- Rb2CuTi2F12 (P21, #4): r2SCAN+U magnetic moment per formula unit 0.00 μB
- YAlSi2 (Cmcm, #63): r2SCAN+rVV10 total spin moment 0.00 μB/formula unit
- Ta2WOs (Fm-3m): r2SCAN total spin moment per formula unit 0.00 μB
- Ca2MoInN (P4/mmm, #123): HSE06 (remark: another spin order may be lower) net magnetic moment 2.1 μB per formula unit
- LiZn2AlTe4 (I-42m, #121): LDA magnetic moment 0.00 μB per formula unit
- Sc2Mn3Ru (P63/mmc, #194): r2SCAN (remark: the magnetic order is undecided) total magnetic moment 0.00 μB per formula unit
- pyroxene-type BiGaO3: r2SCAN total magnetic moment 0.00 μB/formula unit
- Co2FeMg (Fm-3m, #225): LDA (VWN) net magnetic moment per f.u. 4.76 μ_B
- Mn3Al8O18 (P2/c, #13): r2SCAN+U (remark: the magnetic order is undecided) total spin moment 3.00 μB per formula unit
- Rb2HgSe2 (I4/mmm, #139): r2SCAN+rVV10 magnetic moment per formula unit 0.00 μB
- Mg2NiIr2Ga (Cmcm, #63): r2SCAN magnetic moment 0.00 μB per formula unit
- KMnN2 (Cmce, #64): r2SCAN magnetic moment 0.00 μB/formula unit
- Fe(H2PO4)2·2H2O (P21/c, #14): r2SCAN+U+rVV10 total magnetization 0.00 μB per formula unit
- CoPdNi3 (Imm2, #44): r2SCAN (remark: another spin order may be lower) magnetic moment 4.45 μB per formula unit
- NaMn3O6 (C2/m, #12): PBEsol total magnetization 8.0 μB per formula unit
- CaAg2Zn3 (P6/mmm, #191): PBEsol net magnetic moment 0.00 μB/formula unit
- CsCuH4 (P4/mmm): r2SCAN total magnetic moment per formula unit 0.00 μB
- WVO4 (Cmmm): PBEsol magnetic moment 2.04 μB per formula unit
- GdNbSiN4 (Pna21, #33): r2SCAN (remark: the magnetic order is undecided) total spin moment 7.0 μB/formula unit
- NbCrSi (P-62m, #189): PBE net moment per formula unit 0.00 μB
- Ga4NbO8 (C2/m, #12): r2SCAN net moment 0.00 μB/formula unit
- Li2ZnGeO4 (Pmn21, #31): r2SCAN+rVV10 total spin moment 0.00 μB/formula unit
- Eu2AgGa7 (P-4m2, #115): PBE+U magnetic moment 0.00 μB per formula unit
- ScMn2Ga3 (P4/mmm, #123): r2SCAN total spin moment per formula unit 0.00 μB